[LDA] Cs4BeBi2 (No. 166): cell volume V (hexagonal axes) = 993.2 Å³, number of formula units Z = 3, volume per atom = 47.30 Å³
[r2SCAN] Sc3CoGa (No. 194): cell volume V (10 atoms) = 196.1 Å³
[r2SCAN] Mn4Ni3Cu8Au (No. 99): cell volume V (Z = 1) = 195.5 Å³
[r2SCAN] Fe2VO5 (P-1): cell volume V = 181.0 Å³, number of atoms in the cell = 16